Computed values

compound; symmetry; functional; calculated widest gap near the Fermi level [eV]; calculated gap between filled and empty levels [eV]
GeSb2Te4; R3m; PBE0; 0.938; 0.938